Computed values

With r²SCAN+rVV10, we obtain for a (102)-oriented monoclinic VS₃ surface in P2₁/m, No. 11 (remark: may be polar) a specific surface energy of 0.44 J m-2.

With r²SCAN, we obtain for a (114)-oriented tetragonal W₂YTlO₈ surface in I4̄, No. 82 (remark: perhaps lowered by a distortion) a specific surface energy of 0.31 J m-2.

With r²SCAN+U, we obtain for a (0001)-oriented trigonal LiCrTe₂O₆ surface in P3, No. 143 a specific surface energy of 0.83 J m-2.

Calculations on the (01-12) surface of Zr3Ru4In in R-3m (ending in half a plane of Zr over 2 Ru) with r²SCAN yield a specific surface energy of 2.45 J m-2.

Calculations on a (001)-oriented perovskite ZrBaS₃ surface in Pnma, No. 62 (terminated by 2 S, with S beneath) with r²SCAN+rVV10 yield a specific surface energy of 0.77 J m-2.

Calculations on a (010)-oriented monoclinic Cd₃SSe₂ surface in Cc, No. 9 (film thickness 19.1 Å) with MACE-MPA-0 (machine-learned potential) yield a specific surface energy of 0.29 J m-2.

Calculations on a (011̄2)-oriented rhombohedral NaZr₂P₃O₁₂ surface in R3̄c, No. 167 with r²SCAN yield a specific surface energy of 0.86 J m-2.

Calculations on a (213̄1)-oriented rhombohedral BaCs₄Cl₆ surface in R3̄c, No. 167 with r²SCAN+rVV10 yield a specific surface energy of 0.25 J m-2.

Calculations on the (10-11) surface of ZrTiInC in P63mc with GGA-PBEsol yield a specific surface energy of 2.01 J m-2.

Calculations on a (010)-oriented monoclinic ordered CuMgHg₁.₅Cd₀.₅GaTe₅ surface in C2, No. 5 with r²SCAN+rVV10 yield a specific surface energy of 0.47 J m-2.

With GGA-PBEsol, we obtain for a (100)-oriented monoclinic Sn₂InAu₈ surface in C2/m, No. 12 (film thickness 22.1 Å) a specific surface energy of 0.63 J m-2.

Calculations on the (100) surface of Y12Co5Bi in Immm with r²SCAN yield a specific surface energy of 1.01 J m-2.